Calculated properties

FePd3 in P6_3/mmc, No. 194 | EAM (force field) | unit cell volume: 112.9 Å³ | number of formula units Z: 2 | volume per atom: 14.11 Å³
SrNb2O6 in P21/c | r2SCAN meta-GGA | unit cell volume: 477.4 Å³ | number of atoms in the cell: 36
Cs3PaSe3 in C2/m, No. 12 | r2SCAN+rVV10 | unit cell volume: 1180 Å³ | number of formula units Z: 4
BaCu4O4 in P4/nbm | r2SCAN meta-GGA | unit cell volume: 266.2 Å³ | number of formula units Z: 2 | volume per atom: 14.79 Å³
Al2B2Na2O7 in P312, No. 149 | r2SCAN meta-GGA | unit cell volume (Z = 1): 153.7 Å³
InAl3P2SbAs in Amm2 | GGA-PBEsol | unit cell volume: 387.6 Å³ | number of formula units Z: 2
CuH2O2P in C2/m, No. 12 | PBE+D4 | unit cell volume: 277.2 Å³ | number of atoms in the cell: 24 | volume per atom: 11.55 Å³
AgCuReCl6 in P21 | r2SCAN+rVV10 | unit cell volume (Z = 2): 405.2 Å³
Cs2Ac(N3)Te2 in P-3m1 | r2SCAN+rVV10 | unit cell volume: 291.7 Å³ | number of formula units Z: 1
In4N5Sc in Pnnm, No. 58 | r2SCAN meta-GGA | unit cell volume: 618.0 Å³ | number of formula units Z: 4
P2S8Zn3 in P-4n2, No. 118 | r2SCAN meta-GGA | unit cell volume (Z = 2): 558.7 Å³
Ba3O9PbTa2 in P-3m1, No. 164 | HSE06 hybrid DFT | unit cell volume (Z = 1): 238.2 Å³
Al4AsP2Sb in Pmm2, No. 25 | PET-MAD-S 1.6+D3(BJ) (machine-learned potential) | unit cell volume: 182.6 Å³ | number of atoms in the cell: 8
InRh3 in P6_3/mmc, No. 194 | r2SCAN meta-GGA | unit cell volume (Z = 2): 120.8 Å³
In6AlSb7 in Cm | GGA-PBE | unit cell volume (Z = 2): 994.2 Å³
GePd6Si2 in P-6, No. 174 | PET-MAD-S 1.6 (machine-learned potential) | unit cell volume: 129.8 Å³ | number of atoms in the cell: 9
AuIn3P2Te2 in P-4m2, No. 115 | DFT-LDA | unit cell volume (8 atoms): 225.6 Å³ | volume per atom: 28.19 Å³
Pb3ZrTi2O9 in P4/mmm | GGA-PBEsol | unit cell volume (Z = 1): 191.8 Å³
lutecium in P6_3/mmc, No. 194 | r2SCAN+rVV10 | unit cell volume (2 atoms): 57.41 Å³
Ba5P4 in Cmce, No. 64 | r2SCAN+rVV10 | unit cell volume (36 atoms): 1162 Å³
LaMg6Sc in P4/mmm, No. 123 | WC | unit cell volume: 191.6 Å³ | number of formula units Z: 1 | volume per atom: 23.95 Å³
F12K2PbW in Cmmm, No. 65 | PET-MAD-S 1.6 (machine-learned potential) | unit cell volume (32 atoms): 576.7 Å³
potassium tetrafluorogallate in I-4m2, No. 119 | PET-MAD-S 1.6+D3(BJ) (machine-learned potential) | unit cell volume: 184.9 Å³ | number of formula units Z: 2
CCsFO3Sr in P-6m2, No. 187 | PBEsol+D3(BJ) | unit cell volume (Z = 1): 117.4 Å³
TaCu2 in I4/mmm | r2SCAN meta-GGA | unit cell volume (Z = 2): 82.13 Å³
Zn2SnSiO6 in R3 | r2SCAN+D3(BJ) | unit cell volume (hexagonal axes): 300.7 Å³ | number of formula units Z: 3 | volume per atom: 10.02 Å³
Ge5Sb3 in Pm-3m, No. 221 | GGA-PBEsol | unit cell volume: 180.2 Å³ | number of formula units Z: 1 | volume per atom: 22.53 Å³
Cs2S3Sb2Te in P-1, No. 2 | r2SCAN+rVV10 | unit cell volume: 550.6 Å³ | number of formula units Z: 2
Mg2V2O7 in C2/m | SCAN+rVV10 | unit cell volume: 261.2 Å³ | number of formula units Z: 2
Ag3BiS4 in I-42m, No. 121 | r2SCAN+SOC | unit cell volume (Z = 2): 398.6 Å³ | volume per atom: 24.91 Å³
O16SnTi7 in P2_1/m, No. 11 | r2SCAN meta-GGA | unit cell volume (Z = 2): 562.1 Å³
SnW3 in Pm-3n, No. 223 | HSE06 hybrid DFT | unit cell volume (8 atoms): 132.5 Å³